First-principles data

According to rev-vdW-DF2, rhombohedral Pb2GeI6 (#166) has a cell volume V (hexagonal axes, 27 atoms) of 1118 Å³.